Calculated properties

In4GeS4 [Pa-3], temperature: 300 by PBEsol => κL in the highest-conductivity direction (BTE, PBEsol, 300 K) 3.19 W m⁻¹ K⁻¹, κl,avg (300 K, isotopically pure, BTE, PBEsol) 3.20 W m⁻¹ K⁻¹, τ_4ph⁻¹/τ_tot⁻¹ of heat-carrying modes (300 K, BTE, PBEsol) 6.7 %, phonon mean free path at 50% cumulative lattice thermal conductivity at room temperature (BTE, PBEsol) 196.7 nm, lattice thermal conductivity along the a axis at room temperature from the Boltzmann transport equation with the PBEsol functional 3.19 W m⁻¹ K⁻¹, κph,b (300 K, PBEsol BTE) 3.19 W m⁻¹ K⁻¹